DFT results

Zn4HgSTe4 (space group Cm, No. 8) was studied in Stillinger-Weber (force field), where its cell volume equals 546.8 Å³, its number of formula units Z equals 2 and its volume per atom equals 27.34 Å³.

Lu12AsPS8 (space group Amm2, No. 38) was studied in r2SCAN, where its cell volume equals 896.2 Å³ and its number of atoms in the cell equals 44.

B19 PtNb was studied in PBEsol, where its cell volume (4 atoms) equals 63.64 Å³.

Within BLYP, AgMo3 (space group Pm-3n, No. 223) is found to have a cell volume of 134.5 Å³ and a number of formula units Z of 2.

Within MACE-MPA-0 (machine-learned potential), Zr3O (space group P6322, No. 182) is found to have a cell volume (Z = 2) of 146.3 Å³.

ThBaI6 (space group Pmma, No. 51) was studied in r2SCAN, where its cell volume equals 681.8 Å³ and its number of atoms in the cell equals 16.

Mg3SnZn3O7 (space group R3m) was studied in SevenNet-0 (machine-learned potential), where its cell volume (hexagonal axes, 42 atoms) equals 551.4 Å³.

RhNi3Ca2 (space group R-3m, No. 166) was studied in PBEsol, where its cell volume (hexagonal axes) equals 275.4 Å³, its number of formula units Z equals 3 and its volume per atom equals 15.30 Å³.

Within PBE, TaGeSi (space group I4mm, No. 107) is found to have a cell volume of 93.80 Å³ and a number of formula units Z of 2.

Hg5S4Se (space group R3m) was studied in Stillinger-Weber (force field), where its cell volume (hexagonal axes) equals 770.5 Å³ and its number of formula units Z equals 3.

AlFrBr4 (space group Pnma, No. 62) was studied in r2SCAN+rVV10, where its cell volume equals 896.6 Å³ and its number of formula units Z equals 4.

Within PET-OMat-S (machine-learned potential), Mg2Zn6S5Se3 (space group P3m1) is found to have a cell volume of 355.0 Å³ and a number of atoms in the cell of 16.

Within HSE06, FeIn2BiO6 (space group R3, No. 146) (remark: not the ground state) is found to have a cell volume (hexagonal axes, 30 atoms) of 386.2 Å³.

TcCa4N5 (space group I4, No. 79) was studied in r2SCAN, where its cell volume equals 276.0 Å³, its number of formula units Z equals 2 and its volume per atom equals 13.80 Å³.

Within PET-MAD-S 1.6 (machine-learned potential), Mo3Ta (space group P4/nmm, No. 129) is found to have a cell volume (8 atoms) of 130.1 Å³ and a volume per atom of 16.26 Å³.

ZrBaAs2 (space group P63/mmc, No. 194) was studied in PBEsol, where its cell volume equals 205.4 Å³ and its number of atoms in the cell equals 8.

RhY2B6 (space group Pmma, No. 51) was studied in r2SCAN, where its cell volume (18 atoms) equals 194.4 Å³.

Zr2HfCo6Si6 (space group Fmmm, No. 69) was studied in PBEsol, where its cell volume equals 785.2 Å³ and its number of atoms in the cell equals 60.

CuSe (copper(II) selenide) (space group P63mc, No. 186) was studied in vdW-DF-cx, where its cell volume equals 82.85 Å³ and its number of formula units Z equals 2.

Within PBE, Ga4PAs3 (space group Cm, No. 8) is found to have a cell volume of 367.7 Å³ and a number of formula units Z of 2.

Al8Pt3Ni (space group Pm-3m, No. 221) was studied in PET-OMat-S (machine-learned potential), where its cell volume (12 atoms) equals 203.9 Å³.

ScSe5 (space group P21/c, No. 14) was studied in r2SCAN, where its cell volume (24 atoms) equals 649.7 Å³.

Ti2Ta2Si3Ge (space group Pm, No. 6) was studied in PET-OMat-S (machine-learned potential), where its cell volume equals 126.7 Å³, its number of atoms in the cell equals 8 and its volume per atom equals 15.84 Å³.

V5Mo2 (space group I4/mmm) was studied in HSE06, where its cell volume (Z = 2) equals 190.7 Å³.

PdAu (space group P-6m2) was studied in r2SCAN, where its cell volume (Z = 1) equals 32.96 Å³.

Within r2SCAN+rVV10, Ac3K2Te4 (space group P-3m1, No. 164) is found to have a cell volume (9 atoms) of 391.1 Å³.

Sn3SeTe2 (space group C2/c, No. 15) was studied in SOGGA, where its cell volume equals 693.3 Å³ and its number of atoms in the cell equals 24.

AlNiPt2 (space group P4/mmm, No. 123) was studied in r2SCAN, where its cell volume equals 54.08 Å³ and its number of formula units Z equals 1.

Ga2Al2Sb3P (space group Pm) was studied in LDA, where its cell volume equals 418.4 Å³, its number of formula units Z equals 2 and its volume per atom equals 26.15 Å³.

Sn2Ti5N3 (space group R-3m, No. 166) was studied in r2SCAN, where its cell volume (hexagonal axes) equals 399.0 Å³ and its number of atoms in the cell equals 30.

Within PET-OMat-S (machine-learned potential), Al6N5P (space group P3m1) is found to have a cell volume (12 atoms) of 142.6 Å³.

Within SevenNet-l3i5 (machine-learned potential), BaSrTi2O6 (space group P4mm) is found to have a cell volume (10 atoms) of 129.0 Å³.